Computed values

Q: What does optB88-vdW give for Ni2CoSn [Fm-3m]?
A: The unit cell volume is 213.7 Å³, the number of atoms in the cell is 16 and the volume per atom is 13.36 Å³.

Q: What does MACE-MPA-0 (machine-learned potential) give for Nb₆PtAu [Pm-3, cubic]?
A: The unit cell volume is 141.4 Å³, the number of atoms in the cell is 8 and the volume per atom is 17.68 Å³.

Task: estimate the r²SCAN result for PbNbO3 [Pm-3m].
Answer: unit cell volume (5 atoms) 66.84 Å³

Task: estimate the r2SCAN+rVV10 result for LiCdBi [F-43m, cubic].
Answer: unit cell volume 317.2 Å³ and number of atoms in the cell 12

Q: What does PET-OMat-S (machine-learned potential) give for La₆As₂Se₃S [C2, monoclinic]?
A: The unit cell volume is 680.6 Å³, the number of formula units Z is 2 and the volume per atom is 28.36 Å³.

Task: estimate the rev-vdW-DF2 result for TiNbTe [P4/nmm, tetragonal].
Answer: unit cell volume (6 atoms) 126.2 Å³

Q: What does rSCAN give for L12 TiPt3 [Pm-3m]?
A: The unit cell volume is 60.45 Å³ and the number of atoms in the cell is 4.

Task: estimate the BEEF-vdW result for NbPt₆Ga [P4/mmm, tetragonal].
Answer: unit cell volume (Z = 1) 127.3 Å³

Task: estimate the MACE-MPA-0 (machine-learned potential) result for hexagonal Mn₃Ge.
Answer: unit cell volume (Z = 2) 94.95 Å³

Q: What does r²SCAN give for ScTa2B6 [P6/mmm]?
A: The unit cell volume is 83.25 Å³ and the number of formula units Z is 1.

Q: What does GGA-PBEsol give for Fe₇Co₅PdNi [P4mm, tetragonal]?
A: The unit cell volume (Z = 1) is 158.0 Å³ and the volume per atom is 11.29 Å³.

Q: What does r²SCAN give for Sr₃Sn₄Se₇ [C2, monoclinic]?
A: The unit cell volume (Z = 2) is 829.9 Å³.

Task: estimate the r²SCAN result for CuAl2-type Ta₂Ni.
Answer: unit cell volume 185.9 Å³ and number of atoms in the cell 12

Task: estimate the BEEF-vdW result for FeBr₂ [P-3m1, trigonal].
Answer: unit cell volume (Z = 1) 82.05 Å³

Task: estimate the r²SCAN result for SrPt₂Al₃ [C2/m, monoclinic].
Answer: unit cell volume (Z = 6) 686.9 Å³ and volume per atom 19.08 Å³

Q: What does GGA-PBEsol give for Zr₃Ga [Pm-3n, cubic]?
A: The unit cell volume (Z = 2) is 160.4 Å³ and the volume per atom is 20.05 Å³.

Q: What does r²SCAN give for Ca₂Pd₆As₃ [P-62m, hexagonal]?
A: The unit cell volume (11 atoms) is 203.7 Å³.

Q: What does r²SCAN give for Nb₅GaSn₂ [C2/c, monoclinic]?
A: The unit cell volume (32 atoms) is 587.2 Å³.

Task: estimate the r²SCAN result for CaMgPt2Al [I-4m2].
Answer: unit cell volume (Z = 2) 194.6 Å³

Task: estimate the PET-MAD-S 1.6 (machine-learned potential) result for Pb₂Zr₂N₃F₃ [Pmmm, orthorhombic].
Answer: unit cell volume 150.8 Å³ and number of atoms in the cell 10

Q: What does r2SCAN+rVV10 give for TaP [P6₃mc, hexagonal]?
A: The unit cell volume (4 atoms) is 77.46 Å³.

Q: What does r²SCAN give for CsYZnTe₃ [Cmcm, orthorhombic]?
A: The unit cell volume is 886.1 Å³ and the number of formula units Z is 4.

Q: What does PET-OMat (a learned potential that was trained on PBE), at its own relaxed structure and not DFT's give for CuSO₄ [Pnma, orthorhombic]?
A: The unit cell volume (Z = 4) is 286.1 Å³.

Task: estimate the r²SCAN result for Zr4SnC2Sb [Amm2].
Answer: unit cell volume (Z = 2) 289.2 Å³ and volume per atom 18.07 Å³